DFT results

When RbYTeSe [R3m, No. 160] is calculated with DFT (r2SCAN), the net moment is 0.00 μB/formula unit.

We ran DFT (r2SCAN) on WP [I41md] and found that its net moment is 0.00 μB/formula unit.

When NbOCl3 [P4_2nm, No. 102] is calculated with r2SCAN+D4, the net moment is 0.00 μB/formula unit.

When Sc3AsTe3 [I4132] is calculated with hybrid DFT (HSE06), the net moment is 0.00 μB/formula unit.

We ran r2SCAN+rVV10 on CuVSe2 [I-42d, No. 122] and found that its net moment is 2.0 μB/formula unit.

When Fe7Al [Fm-3m, No. 225] is calculated with PBEsol+SOC (remark: doubtful: the result may owe much to the strain of another method's geometry), the net moment is 15.11 μB/formula unit.

When La4AsO2 [I4/mmm, No. 139] is calculated with r2SCAN+rVV10 (remark: the magnetic order is undecided), the net moment is 0.61 μB/formula unit.

We ran DFT (r2SCAN) on Zr2MnIr3 [R-3m, No. 166] and found that its net moment is 0.00 μB/formula unit.

When Nb6V3O11 [P1, No. 1] is calculated with r2SCAN+U, the net moment is 0.00 μB/formula unit.

We ran optB86b-vdW on BiSnBr [P3m1, No. 156] and found that its net moment is 0.00 μB/formula unit.

We ran DFT (r2SCAN) on MoCo4Pt [F-43m, No. 216] (remark: doubtful) and found that its net moment is 6.33 μB/formula unit.

We ran DFT (r2SCAN) on In31MoO32 [I4mm] (remark: the magnetic order is undecided) and found that its net moment is 3.00 μB/formula unit.

When FeCo2Ni4 [R-3m, No. 166] is calculated with DFT-PBEsol (remark: another spin order may be lower), the net moment is 8.21 μB/formula unit.

We ran DFT (r2SCAN) on CrFe5Ga2 [I4/mmm, No. 139] (remark: doubtful: it relaxed to a cell whose proportions differ from the given one's by over 8%; another spin order may be lower) and found that its net moment is 11.81 μB/formula unit.

We ran DFT-PBE on vacancy-ordered double perovskite Rb2ZrCl6 [Fm-3m, No. 225] and found that its net moment is 0.00 μB/formula unit.

We ran r2SCAN+U on Co4O(PO4)2Cl [Pmn2_1, No. 31] and found that its net moment is 0.00 μB/formula unit.

We ran r2SCAN+U on spinel ZnGa2O4 and found that its net moment is 0.00 μB/formula unit.

We ran DFT (r2SCAN) on AgTi [I4_1/amd, No. 141] (remark: another spin order may be lower) and found that its net moment is 1.62 μB/formula unit.

We ran DFT (r2SCAN) on Li3BeGeP3 [Cm] and found that its net moment is 0.00 μB/formula unit.

When Mn2RhIr [P4/mmm, No. 123] is calculated with DFT-PBE, the net moment is 0.00 μB/formula unit.

When Sn2VO4F [P-1, No. 2] is calculated with r2SCAN+rVV10, the net moment is 0.00 μB/formula unit.

When LiMgF3 [Pna21] is calculated with DFT (r2SCAN), the net moment is 0.00 μB/formula unit.

We ran r2SCAN+rVV10 on SbTe3 [P4/mmm, No. 123] and found that its net moment is 0.00 μB/formula unit.

When BeGeSi29N40 [Pm, No. 6] is calculated with DFT (r2SCAN), the net moment is 0.00 μB/formula unit.

We ran r2SCAN+U on CuGaAlO4 [P4122] and found that its net moment is 0.00 μB/formula unit.

When CrB2 [R-3m, No. 166] is calculated with DFT (r2SCAN), the net moment is 0.00 μB/formula unit.

When FeCoB [Fmmm, No. 69] is calculated with DFT-PBEsol, the net moment is 2.75 μB/formula unit.

When MnFe5 [P-3m1, No. 164] is calculated with DFT (r2SCAN) (remark: another spin order may be lower), the net moment is 12.09 μB/formula unit.

We ran r2SCAN+rVV10 on CoRhAl2 [Fm-3m, No. 225] and found that its net moment is 0.00 μB/formula unit.

When Ir4ZnB3 [Pmmm] is calculated with DFT (r2SCAN), the net moment is 0.00 μB/formula unit.

When MnTiIrO6 [Pna2_1, No. 33] is calculated with r2SCAN+U, the net moment is 2.00 μB/formula unit.

When ZnBe2N2 [Cm, No. 8] is calculated with r2SCANh, the net moment is 0.00 μB/formula unit.